HfGe$_{2}$VO$_{8}$ in #21 was studied in MACE-MPA-0 (machine-learned potential), where its cell volume (Z = 2) equals 287.2 Å³. ScBN$_{2}$ in #187 was studied in rev-vdW-DF2, where its cell volume equals 56.65 Å³, its number of atoms in the cell equals 4 and its volume per atom equals 14.16 Å³. cotunnite-type strontium hydride was studied in BEEF-vdW, where its cell volume equals 184.4 Å³ and its number of atoms in the cell equals 12. Within EAM (force field), Pd3NiAu2 in P4/mmm is found to have a cell volume of 89.87 Å³ and a number of atoms in the cell of 6.